Q: What does DFT-r2SCAN give for the La5Ge3(0001) surface in P63/mcm, #193 (terminated by a half-occupied layer of La, with La3Ge3 beneath)?
A: The work function Φ is 2.1 eV.

Q: What does DFT-PBEsol give for the (100) surface of La6AgGa in I4/mmm (8.0 Å film)?
A: The work function Φ is 3.0 eV.

Task: estimate the r²SCAN+rVV10 result for the Gd2Rh2Hg(100) surface in P4/mbm, #127.
Answer: work function Φ 3.8 eV

Task: estimate the DFT-r2SCAN result for the Ti2Pd2Pt(001) surface in Cmcm, #63.
Answer: work function Φ 4.3 eV

Task: estimate the DFT-r2SCAN result for the Na11Li5Ba14N6(111) surface in F-43m, #216 (Na-terminated, with 3 Na beneath).
Answer: work function Φ 2.7 eV

Q: What does DFT (LDA) give for a sheet of Li2OsCl6 in R-3 (2 layers)?
A: The work function Φ is 6.4 eV.

Task: estimate the DFT-r2SCAN result for the Lu4MgGe4(100) surface in Pnma, #62.
Answer: work function Φ 3.6 eV

Q: What does DFT-r2SCAN give for the FeAl2(001) surface in Fddd, #70 (FeAl2-terminated, with FeAl2 beneath)?
A: The work function Φ is 4.4 eV.

Task: estimate the DFT-r2SCAN result for the (103) surface of Sr5BiNi2O10 in I4/mmm (ending in Ni over O).
Answer: work function Φ 4.0 eV

Task: estimate the DFT-PBEsol result for the (112) surface of Sc6SiN4 in I4/mmm.
Answer: work function Φ 3.0 eV

Task: estimate the DFT-HSE06 result for the (110) surface of SrCa2Al in P4/mmm (5.3 Å film).
Answer: work function Φ 2.8 eV

Task: estimate the DFT-r2SCAN result for the (110) surface of Y11Ni4In9 in Cmmm (ending in YIn over YIn and In).
Answer: work function Φ 3.6 eV